- ordered GaP0.2As0.8 (space group I-4m2): PET-OMAD-S (machine-learned potential) unit cell volume 443.2 Å³, number of atoms in the cell 20
- Sn4As3P (space group Pm-3m): PET-OMAD-S (machine-learned potential) unit cell volume (8 atoms) 181.6 Å³
- Sb2SSe2 (space group C2/m): LDA cell volume 246.5 Å³, number of formula units Z 2
- ZrTiO4 (space group C2): r²SCAN volume of the unit cell (12 atoms) 155.3 Å³
- alpha-LiFePO4: PBE0 cell volume V 290.9 Å³, number of atoms in the cell 28
- Ca8N5 (space group F-43m): r2SCAN+rVV10 unit cell volume (52 atoms) 1050 Å³
- Mg3ZnO4 (space group R-3m): MACE-MPA-0 (machine-learned potential) cell volume (hexagonal axes, 24 atoms) 234.6 Å³
- Ga2MoWO8F2 (space group P-4m2): PET-OMat-S+D3(BJ) (machine-learned potential) volume of the conventional unit cell (14 atoms) 187.9 Å³
- Mg2CdSn5Se8 (space group Pm): rev-vdW-DF2 volume of the unit cell 443.1 Å³, number of atoms in the cell 16
- Tm4MgC2S2Br2 (space group P-3m1): r2SCAN+rVV10 cell volume 217.7 Å³, number of atoms in the cell 11
- AlPO4-34 (space group R-3): r²SCAN cell volume (hexagonal axes, Z = 18) 2466 Å³
- SrSnN2 (space group P4/nmm): PBE unit cell volume (Z = 2) 137.0 Å³